First-principles data

Q: What does HSE06 + SOC give for electrons in the conduction band of TaRhSn [F-43m]?
A: The Seebeck coefficient at 600 K (doping 1e+18 per cm³) is -566 μV/K, the Seebeck coefficient at 600 K (doping 1e+19 per cm³) is -369 μV/K, the Seebeck coefficient at 600 K (doping 1e+20 per cm³) is -186 μV/K and the Seebeck coefficient at 600 K (doping 1e+21 per cm³) is -79 μV/K.

Q: What does r2SCAN+D4 give for Li$_{2}$C$_{2}$H$_{2}$N$_{10}$·3H$_{2}$O [P-1]?
A: The shear modulus is 12 GPa and the Young's modulus is 32 GPa.

Q: What does r2SCAN give for Zr$_{5}$Al [P-62m]?
A: The interband ε2 (3 eV) is 17 and the interband ε2 (5 eV) is 7.6.

Q: What does r2SCAN give for Mg$_{2}$Co [I4/mcm]?
A: The resistivity times mean free path along worst axis is 18.1 ×10⁻¹⁶ Ω m² and the spin polarisation of current is 81 %.

Q: What does r2SCAN give for a neutral vacancy on the Ni sublattice in V$_{2}$Ni$_{2}$Pt [Immm]?
A: The change of the net moment by a vacancy is 0.29 μB.

Task: estimate the r2SCAN result for Na$_{2}$CdCl$_{4}$ [Pbam].
Answer: energy above hull 5 meV/atom, cohesive energy 2.99 eV/atom and density 3.02 g/cm³

Task: estimate the r2SCAN with HSE06 band edges result for Be on Si(001).
Answer: electron barrier 0.563 eV and hole barrier 0.556 eV
In experiments on Be on Si, the Schottky barrier for electrons is 0.75 eV (lightly doped n-type, diode saturation current) and the Schottky barrier for holes is 0.56 eV (p-type).

Q: What does r2SCAN give for FeNi$_{5}$Al$_{2}$ [Pbam]?
A: The states at the Fermi level per eV per atom of its element (Fe 3d) is 0.61, the states at the Fermi level per eV per atom of its element (Ni 3d) is 0.44 and the states at the Fermi level per eV per atom of its element (Al 3p) is 0.16.

Q: What does PBE+D3 give for scheelite-type PbWO$_{4}$ (remark: D3 may have made this false)?
A: The lattice constant a is 5.495 Å and the lattice constant c is 12.123 Å.
Experiment gives PbWO4 (I41/a) a = 5.46, c = 12.05 Å (stolzite).

Q: What does r2SCAN+rVV10 give for LaPrS$_{3}$ [Pnma]?
A: The density is 5.08 g/cm³ and the energy above competing phases is -5 meV/atom.

Q: What does r2SCAN+rVV10 give for Er$_{6}$MnTe$_{2}$ [P-62m]?
A: The electrons per atom (filled shells, Er 5d) is 2.2, the band centre from the Fermi level (filled shells, Er 5d) is -1.78 eV, the electrons per atom (filled shells, Mn 3d) is 5.7, the band centre from the Fermi level (filled shells, Mn 3d) is -2.67 eV, the electrons per atom (filled shells, Te 5s) is 1.6 and the band centre from the Fermi level (filled shells, Te 5s) is -12.79 eV.

Q: What does HSE06 give for the C-F pair (C$_{Al}$–F$_{O}$) in corundum (Al$_{2}$O$_{3}$) (remark: C_Al–F_O(-4) can rearrange into a lower defect; C_Al–F_O(-4) has rearranged away from the named sites; C_Al–F_O(-4) may not be converged; C_Al–F_O can rearrange into a lower defect; the host may rearrange around C_Al(-3))?
A: The binding energy (positive if they attract) (C_Al(-3) + F_O(-1) → C_Al–F_O(-4)) is 5.60 eV.

Task: estimate the r2SCAN result for Cu$_{2}$PdGa [P4/mmm].
Answer: states at the Fermi level per eV per atom of its element (Cu 3d) 0.16, states at the Fermi level per eV per atom of its element (Pd 4d) 0.35, states at the Fermi level per eV per atom of its element (Ga 4s) 0.059 and states at the Fermi level per eV per atom of its element (Ga 4p) 0.63

Task: estimate the r2SCAN with HSE06 band edges result for a F interstitial in rhombohedral SmOF (in the growth that favours it most).
Answer: formation energy with Fermi level in mid gap 0.14 eV

Task: estimate the r2SCAN+rVV10 result for a neutral vacancy on the In sublattice in defect chalcopyrite ZnIn$_{2}$Se$_{4}$ (In-rich).
Answer: formation energy 3.65 eV

Task: estimate the BEEF-vdW result for substitutional Ni on the Ru site in Ru$_{2}$B$_{3}$ [P6$_{3}$/mmc] (1 in 16).
Answer: substitution energy 1.43 eV